[DFT (PBEsol)] orthorhombic In2Cu2Au7 (space group Immm, No. 71): cell volume V = 382.7 Å³, number of formula units Z = 2
[DFT (LDA)] cubic CdZn3S4 (space group Pm-3m, No. 221): cell volume V = 131.1 Å³, number of formula units Z = 1
[PET-MAD-S 1.6 (machine-learned potential)] Sc2PS (space group C2/m): cell volume V = 146.2 Å³, number of atoms in the cell = 8
[vdW-DF-cx] TiPt4Te6Se4 (space group P3m1): cell volume V (Z = 1) = 354.6 Å³
[DFT (PBEsol)] W3MoO12 (space group I4mm): cell volume V = 445.9 Å³, number of atoms in the cell = 32, volume per atom = 13.94 Å³
[DFT (r2SCAN)] orthorhombic Ag2LiF4 (space group Fddd, No. 70): cell volume V = 746.5 Å³, number of atoms in the cell = 56
[DFT (r2SCAN)] monoclinic Zn3RhY2 (space group Cm, No. 8): cell volume V (Z = 2) = 230.2 Å³
[r²SCAN+rVV10] NaSnSbTe3 (space group P3m1): cell volume V = 188.9 Å³, number of formula units Z = 1, volume per atom = 31.48 Å³
[DFT (PBEsol)] hexagonal CrAs2 (chromium diarsenide) (space group P6_3/mmc, No. 194): cell volume V (Z = 2) = 100.2 Å³, volume per atom = 16.70 Å³
[r²SCAN+D3] rhombohedral SbAsBr6 (space group R3, No. 146): cell volume V (hexagonal axes, Z = 3) = 845.8 Å³, volume per atom = 35.24 Å³
[PET-OMat-S (machine-learned potential)] monoclinic Ti4N4SO (space group Cm, No. 8): cell volume V (20 atoms) = 339.5 Å³, volume per atom = 16.98 Å³
[DFT (r2SCAN)] monoclinic TaSe2 (tantalum(IV) selenide) (space group C2/m, No. 12): cell volume V (18 atoms) = 417.4 Å³, volume per atom = 23.19 Å³